Calculated properties

Compound & Space group & Functional & Result \\
\hline
AlInLa & Immm & r2SCAN & unit cell volume 331.2 Å³; number of atoms in the cell 12 \\
AgBi2NaS4 & P2/m & r2SCAN & unit cell volume 183.7 Å³; number of formula units Z 1 \\
face-centered cubic Ru & - & PBEsol & unit cell volume 53.46 Å³; number of atoms in the cell 4 \\
CGeSiSn & R3m & rev-vdW-DF2 & unit cell volume (hexagonal axes, 12 atoms) 212.1 Å³; volume per atom 17.68 Å³ \\
ErSi6V3Zr2 & Immm & PBE & unit cell volume 771.8 Å³; number of formula units Z 4 \\
Ga15Mo8O48Sc & Fmm2 & r2SCANh & unit cell volume (Z = 4) 2966 Å³; volume per atom 10.30 Å³ \\
Al5CuNi3Ru & P4mm & r2SCAN & unit cell volume (10 atoms) 123.2 Å³ \\
Pb6STe2Se3 & C2/m & HSE06 & unit cell volume (Z = 2) 731.9 Å³; volume per atom 30.49 Å³ \\